La2VAlO6 [P4/mmm]
functional: r2SCAN
magnetic moment: 0.20 μB/atom

TlHfS2Cl [P21/m]
functional: r2SCAN
remark: doubtful
electron effective mass: 0.86 m_e

Y2Ni3CuSn4 [P-4m2]
functional: r2SCAN
colour CIELAB (L*): 71
colour CIELAB (a*): 0.00
colour CIELAB (b*): 0.00
colour CIELAB (C*): 0.00

monoclinic AlNbO4
functional: r2SCAN
quadrupole coupling size (Nb): 74.1 MHz
highest NQR line (Nb): 11.8 MHz

MgZn4Te2Se3 [P1]
functional: r2SCAN
electron effective mass: 0.14 m_e

AuSnBi [C2]
functional: WC
remark: doubtful: it includes the strain energy of another functional's geometry
formation energy: -0.03 eV/atom

HfP2O6F2 [P-3m1], holes
functional: HSE06 with spin–orbit coupling
Seebeck coefficient at 600 K (doping 1e+18 per cm³): 713 μV/K
Seebeck coefficient at 600 K (doping 1e+19 per cm³): 515 μV/K
Seebeck coefficient at 600 K (doping 1e+20 per cm³): 317 μV/K
Seebeck coefficient at 600 K (doping 1e+21 per cm³): 124 μV/K

PbGeTe3 [P-31m]
functional: LAK
remark: doubtful: it includes the strain energy of another functional's geometry
formation energy: -0.11 eV/atom